formula  symmetry  system  method  remark  result
ordered Cd₀.₈Hg₀.₂S₀.₂Se₀.₈ (100) surface  Imm2  8.6 Å thick layer  r2SCAN  -  surface electron affinity χ 4.42 eV
BaNb2O6  Pbam  (120) surface, ending in half a plane of BaO2 over O, from the bulk band edges  HSE06  -  surface electron affinity χ 2.63 eV
ordered CuGaTe₀.₅S₁.₅ (20-1) surface  C2  top layer S, then Ga, from the bulk band edges  r2SCAN  -  surface electron affinity χ 4.26 eV
half-Heusler TiRhSb (100) surface  F-43m  top layer a half-occupied layer of Rh, then TiSb, from the bulk band edges  r2SCAN  -  surface electron affinity χ 3.42 eV
PtTeCl₂  -  nanosheet  SOGGA  -  electron affinity χ 5.25 eV
BaZnMnF₆ (10-10) surface  P312  top layer a half-occupied layer of BaF₂, then Mn, from the bulk band edges  r2SCAN+U  -  surface electron affinity χ 2.19 eV
Zn₄B₆O₁₃ (110) surface  I-43m  top layer a half-occupied layer of Zn, then 2 O, from the bulk band edges  r2SCAN  -  surface electron affinity χ 3.02 eV
foordite SnNb₂O₆ (001) surface  -  top layer O, then O and O, from the bulk band edges  HSE06  -  surface electron affinity χ 4.34 eV
CuGaTeS (010) surface  Cc  top layer Cu, then TeS, from the bulk band edges  HSE06  -  surface electron affinity χ 3.93 eV
CdSb₂ (110) surface  I4₁22  top layer a half-occupied layer of Cd, then 2 Sb, from the bulk band edges  r2SCAN+rVV10  -  surface electron affinity χ 4.53 eV
MgSnGe₂O₆  R3  nanosheet, thickness 1 layer  r2SCAN+rVV10  doubtful  surface electron affinity χ 2.16 eV
SnGeO4  I41md  (110) surface, 9.2 Å film  TM  -  surface electron affinity χ 5.93 eV
NaCaMn2(HPO4)2(PO4)  C2/c  (110) surface, ending in O over O and MnH2O, from the bulk band edges  HSE06  -  surface electron affinity χ 1.77 eV
BaVSn₂F₈ (010) surface  P-1  16.5 Å thick layer  r2SCAN  -  surface electron affinity χ 2.41 eV
double perovskite Sr₂YSbO₆ (010) surface  -  top layer O, then O and SrO, from the bulk band edges  HSE06  -  surface electron affinity χ 1.59 eV
Y2Se2S  Immm  (010) surface, ending in Y2Se2S over Y2Se2S, from the bulk band edges  HSE06  -  surface electron affinity χ 3.94 eV